DFT results

Task: estimate the v2-sregTM result for orthorhombic ZnSiN2 (+5.4% [100]/[010] shear strain).
Answer: onset of strong absorption (10 per μm) 4.861 eV, reflectance at 589 nm 15.69 %, refractive index at 589 nm 2.312, extinction coefficient at 589 nm 0.000, refractive index at 193 nm 2.879 and extinction coefficient at 193 nm 1.175
Experiment gives ZnSiN2 (Pna21) a refractive index of 2.18 (film, at 676.4 nm, in the basal plane, TM guided mode, assumed to be n_y).

Task: estimate the DD-r²SCANH result for KFeF6 (R-3) (remark: doubtful: the result may have an error that comes from the set-up or the analysis).
Answer: onset of strong absorption (10 per μm) 5.498 eV, reflectance at 589 nm 5.679 %, refractive index at 589 nm 1.626, extinction coefficient at 589 nm 0.000, refractive index at 193 nm 1.275 and extinction coefficient at 193 nm 1.073

Task: estimate the LDA result for As2SSe2 (C2/m) (remark: doubtful).
Answer: onset of strong absorption (10 per μm) 1.073 eV

Q: What does MVS give for CO2 (P42/mnm) (at 8 GPa)?
A: The onset of strong absorption (10 per μm) is 8.701 eV, the reflectance at 589 nm is 5.871 %, the refractive index at 589 nm is 1.639, the extinction coefficient at 589 nm is 0.000, the refractive index at 193 nm is 1.849 and the extinction coefficient at 193 nm is 0.000.
In experiments on CO2 (solid, Pa-3) at ambient pressure, the refractive index is 1.41 (at 589 nm).

Task: estimate the evGW@r²SCAN result for Sr3MoO6 (C2/m).
Answer: onset of strong absorption (10 per μm) 5.120 eV, reflectance at 589 nm 11.58 %, refractive index at 589 nm 2.032, extinction coefficient at 589 nm 0.000, refractive index at 193 nm 1.789 and extinction coefficient at 193 nm 1.616

Q: What does HSE12 give for BaCaAl4O8 (Pm)?
A: The onset of strong absorption (10 per μm) is 7.382 eV, the reflectance at 589 nm is 7.051 %, the refractive index at 589 nm is 1.723, the extinction coefficient at 589 nm is 0.000, the refractive index at 193 nm is 1.940 and the extinction coefficient at 193 nm is 0.000.

Q: What does r2SCAN give for BiSbNb2O8 (Cm) (superlattice with a 2 + 2 repeat)?
A: The onset of strong absorption (10 per μm) is 3.610 eV, the reflectance at 589 nm is 19.85 %, the refractive index at 589 nm is 2.607, the extinction coefficient at 589 nm is 0.000, the refractive index at 193 nm is 2.023 and the extinction coefficient at 193 nm is 1.679.

Task: estimate the PBEsol result for ZrTiPd2Si2 (R3m) (+2.4% (11-20) biaxial strain, out-of-plane dimension fixed).
Answer: onset of strong absorption (10 per μm) 1.433 eV, reflectance at 589 nm 59.61 %, refractive index at 589 nm 4.843, extinction coefficient at 589 nm 3.717, refractive index at 193 nm 1.155 and extinction coefficient at 193 nm 2.437